triclinic C22H10Cl4N2 (P-1) was studied in BEEF-vdW, where its volume of the conventional unit cell (38 atoms) equals 519.7 Å³ and its volume per atom equals 13.68 Å³.
CdI2-type ZrSe2 was studied in RPBE (remark: it relaxed far from the starting structure), where its volume of the conventional unit cell (3 atoms) equals 104.6 Å³.
Within r2SCAN+rVV10, tetragonal LaAuSe (P4/nmm) is found to have a unit cell volume (Z = 2) of 152.0 Å³.
Within r2SCAN meta-GGA, tetragonal SrPdCuGe2 (I-4m2) is found to have a unit cell volume (Z = 2) of 192.2 Å³.
Within DFT (PBEsol), cubic Ba16O15S (Im-3m) is found to have a volume of the unit cell (Z = 2) of 1368 Å³.
Within DFT (PBEsol), tetragonal ScTaO4 (P-4m2) is found to have a unit-cell volume (Z = 1) of 62.06 Å³.
hexagonal Cs3As (P63cm) was studied in r2SCAN0, where its unit cell volume equals 1139 Å³ and its number of formula units Z equals 6.
Within r2SCAN+rVV10, RbPbIrBr6 (P-31c) is found to have a unit-cell volume of 630.4 Å³ and a number of atoms in the cell of 18.
Within PET-OMAD-S (machine-learned potential), tetragonal Ag2Pt5Cu (I4/mmm) is found to have a cell volume of 238.4 Å³ and a number of formula units Z of 2.
Within r2SCAN+rVV10, monoclinic GdBi11Ge12Te36 (C2) is found to have a unit cell volume of 4087 Å³ and a number of atoms in the cell of 120.
D022 TaPt3 (I4/mmm) was studied in r2SCAN meta-GGA, where its volume of the unit cell equals 124.7 Å³, its number of atoms in the cell equals 8 and its volume per atom equals 15.59 Å³.
Within EAM (force field), orthorhombic CoPdNi2 (Pmm2) is found to have a unit-cell volume (4 atoms) of 48.62 Å³.